Calculated properties

Q: What does r2SCAN give for In2MnZnF6 [Fm-3m] (biaxial ε∥ = +1%, (110) plane)?
A: The net magnetic moment is 0.50 μB per atom.

Q: What does r2SCAN give for Zr3SiB4 [P-6m2]?
A: The net magnetic moment is 0.00 μB per atom.

Q: What does r2SCAN+U give for CrTa2O6 [P-1]?
A: The net magnetic moment is 0.00 μB per atom.

Task: estimate the optB86b-vdW result for PdAu2Te6 [P-31m].
Answer: net magnetic moment 0.00 μB per atom

Q: What does TM give for NbNi7 [Fm-3m] (remark: doubtful)?
A: The net magnetic moment is 0.24 μB per atom.

Q: What does r2SCAN give for Y2Ge3 [Immm]?
A: The net magnetic moment is 0.00 μB per atom.

Task: estimate the r2SCAN result for Ni2PtIn [P4/mmm].
Answer: net magnetic moment 0.23 μB per atom

Task: estimate the r2SCAN result for K2SrZn3F12 [R-3m].
Answer: net magnetic moment 0.11 μB per atom

Task: estimate the MS0 result for AuNiF6 [P3].
Answer: net magnetic moment 0.16 μB per atom

Q: What does PBEsol give for BiNi2GaO6 [R3] (-3.6% biaxial strain in the (11-20) plane)?
A: The net magnetic moment is 0.18 μB per atom.

Q: What does HSE06 give for the (100) surface of FePd2Ni5 [I4/mmm] (9.1 Å film)?
A: The net magnetic moment is 1.05 μB per atom.

Q: What does HSE06 give for a (11-20) slab of Co3Ni2Ag [P-6m2] (slab thickness = 5.1 Å) (remark: doubtful: the cells may be in different spin or electronic states, so their differences needn't come from the stated change)?
A: The net magnetic moment is 1.33 μB per atom.

Q: What does r2SCAN give for InGeSe [R-3m]?
A: The net magnetic moment is 0.00 μB per atom.

Task: estimate the r2SCAN+U result for KCoO2 [I-42d].
Answer: net magnetic moment 0.00 μB per atom

Q: What does r2SCAN+U+rVV10 give for Tl2MnGeCl6 [R-3]?
A: The net magnetic moment is 0.00 μB per atom.

Task: estimate the r2SCAN result for ZnCrO4 [Cmcm].
Answer: net magnetic moment 0.00 μB per atom

Task: estimate the r2SCAN result for Ba2TiMnO6 [Fm-3m] (cell parameters taken from Ba2ZrMnO6).
Answer: net magnetic moment 0.30 μB per atom

Task: estimate the r2SCAN result for Hf3TiZn12 [P4/mmm].
Answer: net magnetic moment 0.00 μB per atom

Task: estimate the r2SCAN result for HfTi2TaVC5 [Cm] (remark: the magnetic order is undecided).
Answer: net magnetic moment 0.00 μB per atom

Q: What does r2SCAN give for Pd8B [Fm-3m]?
A: The net magnetic moment is 0.00 μB per atom.

Q: What does r2SCANh give for Co2Al5 [P63/mmc]?
A: The net magnetic moment is 0.00 μB per atom.

Task: estimate the HISS result for Co2FePd [P4/nmm].
Answer: net magnetic moment 1.80 μB per atom

Q: What does PBEsol give for a slab model of the (0001) surface of Ti4Al3 (approximately 11 Å thick, with Ga on the outermost Al sites)?
A: The net magnetic moment is 0.06 μB per atom.

Task: estimate the HSE06 result for Ba2Cu2MnO2Se2 [I4/mmm].
Answer: net magnetic moment 0.55 μB per atom